Simulation summary

Task: estimate the r2SCAN+rVV10 result for thallium tetrachloroaurate [C2/c, no. 15].
Answer: highest phonon frequency ω_max 363 cm⁻¹, frequency of the highest longitudinal optical (LO) mode at the Γ point 358 cm⁻¹, phonon band centre 146 cm⁻¹, Debye temperature ΘD based on the mean phonon frequency ⟨ω⟩ 281 K, maximum phonon gap 124 cm⁻¹ and zero-point vibrational energy (ZPVE) 27.2 meV/atom

Task: estimate the r2SCAN+rVV10 result for NbO2I [Pnma].
Answer: highest phonon frequency ω_max 937 cm⁻¹, frequency of the highest longitudinal optical (LO) mode at the Γ point 849 cm⁻¹, phonon band centre 305 cm⁻¹, Debye temperature ΘD based on the mean phonon frequency ⟨ω⟩ 586 K, maximum phonon gap 82 cm⁻¹ and zero-point vibrational energy (ZPVE) 56.8 meV/atom